Calculated properties

1. NdMg3 (Fm-3m): r2SCAN Nd 5d contribution to N(E_F) in states per eV per Nd atom 1.07
2. Lu2Pd2In (P4/mbm): r2SCAN Lu 5d contribution to N(E_F) in states per eV per Lu atom 0.53, Lu 4f contribution to N(E_F) in states per eV per Lu atom 0.002, Pd 4d contribution to N(E_F) in states per eV per Pd atom 0.11, In 5s contribution to N(E_F) in states per eV per In atom 0.034, In 5p contribution to N(E_F) in states per eV per In atom 0.55
3. Y6Co2Zn (Immm): r2SCAN Y 4d contribution to N(E_F) in states per eV per Y atom 0.75, Co 3d contribution to N(E_F) in states per eV per Co atom 0.54, Zn 3d contribution to N(E_F) in states per eV per Zn atom 0.011
4. Ba2AgPuS5 (Cmc21): r2SCAN+rVV10 Ag 4d contribution to N(E_F) in states per eV per Ag atom 0.56, Ba 5d contribution to N(E_F) in states per eV per Ba atom 0.055, Pu 6d contribution to N(E_F) in states per eV per Pu atom 0.093, Pu 5f contribution to N(E_F) in states per eV per Pu atom 1.05, S 3p contribution to N(E_F) in states per eV per S atom 0.55
5. Mg2AgAu4Sn (R-3m): r2SCAN Ag 4d contribution to N(E_F) in states per eV per Ag atom 0.049, Au 5d contribution to N(E_F) in states per eV per Au atom 0.054, Sn 5s contribution to N(E_F) in states per eV per Sn atom 0.091, Sn 5p contribution to N(E_F) in states per eV per Sn atom 0.39
6. Yb4(AsO2)2(AsO3)(AsO4) (P1): r2SCAN Yb 5d contribution to N(E_F) in states per eV per Yb atom 0.035, Yb 4f contribution to N(E_F) in states per eV per Yb atom 2.77, As 4s contribution to N(E_F) in states per eV per As atom 0.006, As 4p contribution to N(E_F) in states per eV per As atom 0.11, O 2p contribution to N(E_F) in states per eV per O atom 0.044
7. Y4IrIn (F-43m): r2SCAN Y 4d contribution to N(E_F) in states per eV per Y atom 0.61, Ir 5d contribution to N(E_F) in states per eV per Ir atom 0.11, In 5s contribution to N(E_F) in states per eV per In atom 0.007, In 5p contribution to N(E_F) in states per eV per In atom 0.27
8. WNi4Cu (C2/m): r2SCAN W 5d contribution to N(E_F) in states per eV per W atom 0.99, Ni 3d contribution to N(E_F) in states per eV per Ni atom 0.79, Cu 3d contribution to N(E_F) in states per eV per Cu atom 0.24